- W2O5Cl2 (C2/m): r²SCAN+D4 net magnetization 0.0 μB/atom
- KCoPO4·H2O (Pc): r²SCAN+U spin polarisation of the current along its most favourable direction 0.0 %, largest altermagnetic splitting between spin-up and spin-down bands 0.00 eV, average altermagnetic spin splitting 0.000 eV, stabilization energy of the best altermagnetic state over the best non-altermagnetic state -0.6 meV per magnetic atom
- CsCl-type ZnY: AM05 electronic DOS in a window of about ±0.2 eV centered on the Fermi energy 1.156 states/eV per atom, mean Fermi velocity ⟨vF⟩ 2.895 10⁵ m/s, Drude ħω_p (rms average over x, y and z) 4.173 eV, ρ × λ (directional average) 10.03 10⁻¹⁶ Ω m²
- Mg3Be (P6_3/mmc, no. 194): r²SCAN+D4 (remark: doubtful: it includes the strain energy of another functional's geometry) E_f 0.2 eV atom⁻¹
- KLiTe (P4/nmm), +2% uniaxial strain along [001], other dimensions held: GGA-PBEsol mean nearest-neighbour distance 3.081 Å, minimum distance from Li to its nearest neighbors 2.852 Å, longest Li–neighbour distance in the first coordination sphere 2.852 Å
- Li2BaTe2 (P-3m1, no. 164): r²SCAN E_f -1.5 eV atom⁻¹
- Ba3Al3SiGe2H3 (R3, no. 146): GGA-PBEsol mh* (harmonic average over directions) 0.664 m₀, Hill shear modulus 40.54 GPa, E_Hill 96.43 GPa, maximum phonon frequency at Γ (simulation cell) 1244 1/cm, ΔE_mix vs. P3m1 BaAlGeH and P3m1 BaAlSiH -0.055 meV/atom, Poisson's ratio (Hill) 0.189
- zinc-blende CdS (F-43m): PBE+SOC calculated band gap 1.1 eV [experimental value: band gap = 2.31 eV (zincblende)]
- HCl (hydrogen chloride) (P4/nmm, no. 129): r²SCAN+D4 principal EFG component Vzz at Cl 31.92 10²¹ V/m², field-gradient asymmetry (Vxx − Vyy)/Vzz at the Cl nucleus 0.00, NQR frequency ν(³⁵Cl) 31.53 MHz, CQ(³⁵Cl) 63.05 MHz
- Ga2AlPAs2 (I-4m2, no. 119): PET-OMat-S (machine-learned potential) (remark: without LO-TO splitting) highest phonon wavenumber at q = 0 (without LO–TO splitting) 377 1/cm
- CaF2-type uranium dinitride: r²SCAN energy released on reaction with ice 0.97 eV per molecule
- rock salt lithium chloride (Fm-3m, no. 225): GGA-PBEsol bulk modulus K 35 GPa [experimental value: bulk modulus = 28.73 GPa (rock salt, 300 K, adiabatic, ultrasonic pulse)]